Computed values

We ran r2SCAN on BFe5Ge2 [No. 140] (biaxially strained by +3% in the (100) plane, cell otherwise fixed) and found that its density of states within about 0.4 eV of the Fermi energy is 0.619 states/eV per atom, its spin polarization near EF is -45.04 %, its highest spin magnetic moment among all atomic sites is 2.657 Bohr magnetons, its elastic strain energy is 17.56 meV/atom and its average in-plane stress (tensile positive) is 7.978 GPa.